Computed values

IrSeF in R3m, no. 160
functional: rVV10
volume: 18 Å³ per atom

C₁₂H₂AgBr₂N₄ in P-1, no. 2, conduction electrons
functional: r²SCAN with spin–orbit coupling
remark: The undoped crystal's own electrons and holes change the coefficient by 10 μV/K or more up to 10¹⁸ per cm³ at 300 K, up to 10²⁰ at 600 K and up to 10²⁰ at 900 K, and the second set's often at heavier doping and lower temperature too. Those values, of which some even have their sign reversed, hang on the gap, and on giving electrons and holes the same relaxation time. r2SCAN usually makes a gap too narrow. HSE06 gives these bands a gap of 0.55 eV
highest power factor over relaxation time (300 K): 7.2 ×10¹⁰ W/(m K² s)
highest power factor over relaxation time (600 K): 6.6 ×10¹⁰ W/(m K² s)
highest power factor over relaxation time (900 K): 3.0 ×10¹⁰ W/(m K² s)

YCuPb in P63mc, holes
functional: HSE06 with spin–orbit coupling
highest power factor over relaxation time (300 K): 0.37 ×10¹⁰ W/(m K² s)
highest power factor over relaxation time (600 K): 1.2 ×10¹⁰ W/(m K² s)
highest power factor over relaxation time (900 K): 1.6 ×10¹⁰ W/(m K² s)

Ir₅Cd₂SiB₂ in P4/mbm, no. 127
functional: r2SCAN
shear modulus: 101 GPa
Young's modulus: 268 GPa

MnRhIrGa in F-43m, no. 216
functional: r2SCAN
elastic constant (C11): 286 GPa
elastic constant (C12): 184 GPa
elastic constant (C44): 127 GPa

antifluorite dirubidium selenide
functional: HSE06
computed band gap: 2.7 eV

Rb₂PtS₂ in Immm, no. 71
functional: r²SCAN+rVV10
bulk modulus: 41 GPa

K₂Li(NH₂)₃ in P4₂/m, no. 84
functional: r2SCAN
vibrational free energy (50 K): 168 meV/atom
vibrational free energy (100 K): 166 meV/atom
vibrational free energy (200 K): 157 meV/atom
vibrational free energy (298 K): 141 meV/atom
vibrational free energy (600 K): 61 meV/atom
vibrational free energy (1000 K): -88 meV/atom

BaAuGa in P-6m2, no. 187
functional: r2SCAN
width of hyperbolic range: 0.00 eV
mean interband ε2 from 800 to 2500 nm: 31

Cs2AgPdCl5 in P4/mmm
functional: r²SCAN+rVV10
nearest neighbours (Pd–Cl): 2.32 Å
nearest neighbours (Ag–Cl): 2.48 Å
nearest neighbours (Cs–Cl): 3.57 Å

BaAuSn₃ (112) in I4mm, no. 107, Au-terminated, with BaSn₂ beneath
functional: r2SCAN
work function: 3.8 eV

LuNi₄B in P6/mmm, no. 191
functional: r2SCAN
mean Bader basin volume (Lu): 13.5 Å³
mean Bader basin volume (Ni): 12.4 Å³
mean Bader basin volume (B): 7.6 Å³

BaCuGa₃ in Cmcm, no. 63
functional: r2SCAN
colour CIELAB (L*): 78
colour CIELAB (a*): 3
colour CIELAB (b*): 3
colour CIELAB (C*): 4

Y₂Mn₄Zn₃C₃ in C2/c, no. 15
functional: r2SCAN
largest spin moment within a sphere: 2.62 μB
best other order less best altermagnet: -14 meV per magnetic atom

C₁₀H₁₂N₂O₃S in P-1, no. 2
functional: r²SCAN+rVV10
hole mass (at 20° from b): 5.6 m_e
hole mass (at 28° from the normal to the bc plane): 34 m_e

NbMo in C2/m, no. 12
functional: PBEsol
elastic Debye temperature: 387.5 K
expt.: Nb0.5Mo0.5 (alloy, bcc, Im-3m): Debye temperature 380 K (calorimetric)